Simulation summary

| Formula | Space group | Functional | Phonon cutoff energy [meV] |
|---|---|---|---|
| YbNiIn₂ | Cmcm | PBEsol with spin–orbit coupling | 24 |
| PrRu₂Ge₂ | I4/mmm | r²SCAN | 35 |
| CuTe2 | Pa-3 | r²SCAN | 20 |
| CsCl-type YAu | - | r²SCAN | 22 |
| LaMg₂Ni | Cmcm | r²SCAN | 33 |